1. hexagonal TiB<sub>2</sub>: DFT-r2SCAN ρ<sub>calc</sub> 4.52 g/cm3, formation energy with respect to competing phases -258 meV per atom, atomization energy per atom 6.80 eV/atom, electronic density of states at the Fermi level N(E<sub>F</sub>) 0.12 per eV per atom; vs experiment: density 4.5 g/cm³ (whisker), cohesive energy 435 kcal/mol (298 K)
2. Ni<sub>2</sub>Ge<sub>3</sub>O<sub>8</sub> (R-3m): r2SCAN+U ρ<sub>calc</sub> 5.48 g/cm3, formation energy with respect to competing phases 103 meV per atom
3. Eu2HoTaO6 (P21/c): DFT-r2SCAN ρ<sub>calc</sub> 8.98 g/cm3, formation energy with respect to competing phases -16 meV per atom
4. Hf<sub>2</sub>AsN<sub>2</sub> (P-3m1): DFT-r2SCAN ρ<sub>calc</sub> 10.06 g/cm3, atomization energy per atom 6.56 eV/atom, electronic density of states at the Fermi level N(E<sub>F</sub>) 0.25 per eV per atom
5. Y<sub>6</sub>Ca<sub>2</sub>BaO<sub>12</sub> (P-6): DFT-r2SCAN ρ<sub>calc</sub> 5.14 g/cm3, formation energy with respect to competing phases 39 meV per atom, atomization energy per atom 6.71 eV/atom
6. non-crystalline Ga<sub>11</sub>Sb<sub>55</sub>Te<sub>16</sub>Se<sub>18</sub> (at.%): r2SCAN+rVV10 (remark: a learned potential made the glass) density d 5.77 g/cm3
7. RuMn<sub>4</sub>Mo (F-43m): DFT-r2SCAN ρ<sub>calc</sub> 8.71 g/cm3
8. BiY<sub>2</sub>Te<sub>2</sub> (P4/nmm): r2SCAN+rVV10 ρ<sub>calc</sub> 7.15 g/cm3, formation energy with respect to competing phases 62 meV per atom, atomization energy per atom 4.62 eV/atom, electronic density of states at the Fermi level N(E<sub>F</sub>) 0.30 per eV per atom